DFT results

crystal	symmetry	functional	remark	result
YMnNiGe₂	F222	DFT-PBEsol	another spin order may be lower	total magnetic moment per formula unit 3.03 μB
Sc2OsPb	Fm-3m	DFT-r2SCAN	-	net magnetic moment 0.00 μB per formula unit
MnP-type MoAs	Pnma	DFT-PBE	-	net moment m per formula unit 0.00 Bohr magnetons
BaNi₂Pb₂O₇	I4/mmm	PBEsol+SOC	not the ground state	total spin moment per formula unit 3.70 μB
spinel CdCr₂S₄	-	RPBE	-	total spin moment per formula unit 6.00 μB
Zn2Pt3O8	C2/m	DFT-r2SCAN	-	net magnetic moment 0.00 μB per formula unit
Sc2MnSi2	C2/m	DFT-r2SCAN	-	magnetic moment 0.00 μB/formula unit
CoGaGe	P4/nmm	DFT-r2SCAN	other calculations of this phase find no net moment	total magnetic moment per formula unit 0.66 μB
La2RuAlO6	Fm-3m	DFT (LDA)	-	net magnetic moment 0.38 μB per formula unit
TbFe2B2	I4/mmm	PBEsol+SOC	other calculations of this phase find no net moment	magnetic moment 6.95 μB/formula unit
MgPd₂In₂	P3̄m1	r2SCAN+rVV10	-	total spin moment 0.00 μB/formula unit
CuAl₃O₆	P3̄m1	DFT-r2SCAN	the magnetic order is undecided	magnetic moment 2.0 μB/formula unit
Pb₂Si₂PoO₈	C2/m	r2SCAN+rVV10	-	magnetic moment per formula unit 0.00 μB
Sr₂MgUO₆	I4/m	DFT-r2SCAN	-	net magnetic moment 0.00 μB per formula unit
CoMnO₂	Pna2₁	r2SCAN+U	-	total moment μ_tot 2.0 μB per formula unit
MgZnO2	Pna21	DFT-r2SCAN	-	total magnetic moment 0.00 μB per formula unit
La₃Co₇Pd₂	R3̄m	PBEsol+SOC	-	net moment m per formula unit 7.77 Bohr magnetons
CoNi₂Si	Fm3̄m	AM05	another spin order may be lower	total spin moment 1.12 μB/formula unit
TiV₂Al₃	Cmmm	DFT-r2SCAN	-	total spin moment 0.00 μB per formula unit
Na₂MnF₄	Fmmm	PBEsol+U	-	magnetic moment per formula unit 0.00 μB
RbAsCl6	R-3m	r2SCAN+rVV10	-	total spin moment 0.00 μB/formula unit
YPd₃Au₂	P6/mmm	DFT-r2SCAN	-	net moment 0.00 μB/formula unit
Rb₃H₂(OH)	Pm	r2SCAN+rVV10	-	net magnetic moment 0.00 μB/formula unit
Zn₂SnSiP₄	I4̄	r2SCAN+rVV10	-	net magnetic moment 0.00 μB/formula unit